Calculated properties

Sc4Ir7Si6 (Im-3m) by PET-MAD, by thermodynamic integration -> Tm (universal MLIP) 2038 K, heat of fusion by a universal potential 624 kJ/mol, ΔV/V on melting (uMLIP) 8.0 %